Calculated properties

r²SCAN+rVV10 predicts that monoclinic CdCa2Se3 in C2/c, no. 15 has a total spin moment per formula unit of 0.00 μB.
PBE+U gives trigonal Eu3Sr2Ge10 in P-3m1, no. 164 (remark: another spin order may be lower) a total spin moment of 7.06 μB per formula unit.
rSCAN gives tetragonal Cr3HfN2 in P4mm, no. 99 (remark: doubtful; another spin order may be lower) a magnetic moment per formula unit of 2.76 μB.
BLYP gives GdRu2 in P63/mmc a total magnetic moment per formula unit of 6.79 μB.
HSE06 predicts that Gd2HgPtAl8Ge4 in C2/m (remark: another spin order may be lower) has a net moment per formula unit of 14.22 μB.
PBE predicts that cotunnite-type EuCl2 has a magnetic moment of 7.00 μB per formula unit.
r²SCAN+rVV10 predicts that rhombohedral PbCsCl3 in R-3c, no. 167 has a net magnetic moment of 0.00 μB per formula unit.
r²SCAN+U+rVV10 predicts that orthorhombic FeOCl2 in Immm, no. 71 has a magnetic moment of 0.00 μB/formula unit.
r2SCAN gives Mn2Th4Sb3N4 in I4/mmm a magnetic moment of 0.00 μB per formula unit.
r2SCAN gives orthorhombic Ga2RaS4 in Cccm, no. 66 a net magnetic moment of 0.00 μB per formula unit.
r2SCAN predicts that triclinic In2Ca9O12 in P1, no. 1 has a net magnetic moment of 0.00 μB per formula unit.
r²SCAN+rVV10 predicts that tetragonal BiNiLa in P4/nmm, no. 129 has a total magnetic moment of 0.00 μB/formula unit.
r²SCAN+rVV10 predicts that orthorhombic RuNi3Sb3 in Cmcm, no. 63 (remark: the magnetic order is undecided) has a net moment of 0.6 μB/formula unit.
r2SCAN predicts that triclinic Rh6Na11KF36 in P1, no. 1 (remark: the magnetic order is undecided) has a magnetic moment per formula unit of 6.00 μB.
PBEsol predicts that hexagonal NbMgB4 in P6/mmm, no. 191 has a net moment of 0.00 μB/formula unit.
r²SCAN+rVV10 predicts that orthorhombic ThY2Se4 in Cmmm, no. 65 has a net magnetic moment of 0.00 μB per formula unit.
r²SCAN+rVV10 gives rhombohedral TiGeF6 in R-3, no. 148 a total spin moment of 0.00 μB per formula unit.
PBEsol gives tetragonal Co5MnTi4 in P4/mmm, no. 123 a net moment of 7.14 μB/formula unit.
r2SCAN gives trigonal MoZr2TiN4 in P3m1, no. 156 (remark: another spin order may be lower) a magnetic moment per formula unit of 1.52 μB.
r2SCAN gives monoclinic Sc3GeN2 in C2/m, no. 12 a magnetic moment per formula unit of 0.00 μB.
r2SCAN gives orthorhombic SnLa3Si in Cmmm, no. 65 a net magnetic moment of 0.00 μB per formula unit.
PBEsol predicts that WCo3 in Pm-3n (remark: another spin order may be lower) has a net magnetic moment of 2.63 μB/formula unit.
r2SCAN predicts that orthorhombic BeRe4W2B2 in Pbcn, no. 60 has a net moment per formula unit of 0.00 μB.
r²SCAN+rVV10 predicts that tetragonal NiLa4Sb5 in P4/nmm, no. 129 has a magnetic moment of 0.00 μB per formula unit.
r2SCAN gives orthorhombic Ga2Co3Mn3 in Pmmm, no. 47 a total magnetic moment per formula unit of 15.33 μ_B.
HSEsol predicts that MnTe in Cmcm has a net moment per formula unit of 0.00 μB.
r²SCAN+U predicts that monoclinic Ti3FeNaO8 in Cm, no. 8 has a total spin moment of 0.00 μB/formula unit.
r2SCAN predicts that monoclinic MoNbO2 in Pm, no. 6 (remark: the magnetic order is undecided) has a net moment of 0.71 μB/formula unit.
r²SCAN+U predicts that CsTlPuCl6 in Cc has a magnetic moment of 4.00 μB per formula unit.
r2SCAN predicts that rhombohedral Bi2YLu in R-3m, no. 166 has a net moment per formula unit of 0.00 μB.
r²SCAN+rVV10 gives rhombohedral Zr4CsN5 in R-3m, no. 166 a net magnetic moment of 0.00 μB per formula unit.
r²SCAN+rVV10 gives rhombohedral SbAs3 in R3, no. 146 a net magnetic moment of 0.00 μB/formula unit.